trigonal Cs3Sb2Cl9 in P321; SevenNet-0 (machine-learned potential); conventional cell volume: 517.3 Å³; number of formula units Z: 1
Sn3BN3 in P6_3/m; r2SCAN; conventional cell volume (Z = 2): 240.2 Å³